DFT results

Within r2SCAN+U, Sr₂YNpO₆ (P2₁/c, #14) is found to have an energy above hull of 0.0 meV/atom and a density of 6.50 g/cm³.
Within r2SCAN, YScO₂(O₂) (Cm, #8) is found to have a rms displacement along one axis at 0 K (Y) of 0.033 Å, a rms displacement along one axis at 0 K (Sc) of 0.041 Å and a rms displacement along one axis at 0 K (O) of 0.054 Å.
Ba₃MgPu₂O₉ (P3̄m1, #164) was studied in r2SCAN, where its sizes of spin moments (with spin-orbit coupling, Pu) equals 2.56 μB.
Within r2SCAN, BeZnGa₄SnGeP₈ (P4̄2₁m, #113) is found to have a formation energy of -0.41 eV/atom.